First-principles data

When Ba4RhSbO8 (Cmmm, #65) is calculated with HSE06+SOC, the undoped Seebeck coefficient with scattering by density of states (900 K) is -1073 μV/K.